First-principles data

Compound & Space group & lab value & Functional & Remark & Result \\
\hline
YNb3O6 & P6322 & - & DFT-r2SCAN & - & theoretical density 6.03 g cm⁻³; energy above the convex hull of competing phases -26 meV atom⁻¹; cohesive energy (E_coh) 7.02 eV/atom \\
93SiO2-7Ta2O5 glass (mol%) & - & - & a learned potential & - & mass per unit volume 2.836 g cm⁻³; atom density 64.596 atoms/nm³; average cation CN 4.134 \\
KV3O7 & Pmmn & - & DFT-r2SCAN & - & theoretical density 3.16 g cm⁻³; energy above the convex hull of competing phases 32 meV atom⁻¹ \\
PdTeIBr & P-1 & - & rev-vdW-DF2 & - & theoretical density 6.44 g cm⁻³; energy above the convex hull of competing phases -9 meV atom⁻¹ \\
BaCo2C2 & I4/mmm & - & DFT-r2SCAN & - & theoretical density 6.969 g cm⁻³; mean nearest-neighbor separation 2.163 angstrom; lattice constant a 3.398 angstrom; length of lattice vector c 11.52 angstrom; average nearest-neighbor distance at the 4-coordinate Co site 1.927 angstrom \\
V2W & P-3m1 & - & DFT-r2SCAN & - & theoretical density 11.2 g cm⁻³ \\
MnFeRu2 & Ama2 & - & DFT-PBEsol & - & theoretical density 10.84 g cm⁻³; energy above the convex hull of competing phases 26 meV atom⁻¹; DOS at EF 0.76 per eV per atom \\
Re8OsPt & P-3m1 & - & DFT-r2SCAN & - & theoretical density 21.30 g cm⁻³; energy above the convex hull of competing phases 6 meV atom⁻¹; cohesive energy (E_coh) 7.54 eV/atom; DOS at EF 0.54 per eV per atom \\
amorphous Al62Y38 oxynitride with 25% N & - & - & r²SCAN+rVV10 & a learned potential made the glass & density (d) 4.010 g cm⁻³; Young's modulus 137.384 GPa; mean coordination of the cations 4.960; avg. bond length 2.066 angstrom; formation energy E_f -2.935 eV/atom \\
54.9TiO2-35.2ZrO2-9.9La2O3 glass (mol%) & - & - & r²SCAN+rVV10 & a learned potential made the glass & mass per unit volume 4.98 g cm⁻³ \\
TaVCr & P4_122 & - & DFT-PBEsol & - & theoretical density 11.21 g cm⁻³; energy above the convex hull of competing phases -17 meV atom⁻¹; DOS at EF 0.48 per eV per atom \\
fcc iridium & - & density 22.4 g/cm³ (298 K, rounded value), cohesive energy 690 kJ/mol (enthalpy of atomisation at 298 K) & DFT-r2SCAN & - & theoretical density 22.48 g cm⁻³; energy above the convex hull of competing phases -2 meV atom⁻¹; cohesive energy (E_coh) 7.10 eV/atom; DOS at EF 0.87 per eV per atom \\
42.1SiO2-40.9CaO-17Al2O3 glass (mol%) & - & - & r²SCAN+rVV10 & a learned potential made the glass & mass per unit volume 2.82 g cm⁻³ \\
Ruddlesden–Popper Dy2Ti2O5S2 & - & - & r²SCAN+rVV10 & - & theoretical density 5.81 g cm⁻³; energy above the convex hull of competing phases -29 meV atom⁻¹ \\
Be2In2Al2SeS7 & P1 & - & r²SCAN+rVV10 & - & theoretical density 3.44 g cm⁻³; energy above the convex hull of competing phases 32 meV atom⁻¹; cohesive energy (E_coh) 4.24 eV/atom \\
ZrNiSi & Pnma & - & DFT-r2SCAN & - & theoretical density 6.64 g cm⁻³; energy above the convex hull of competing phases -36 meV atom⁻¹; cohesive energy (E_coh) 5.94 eV/atom; DOS at EF 0.16 per eV per atom \\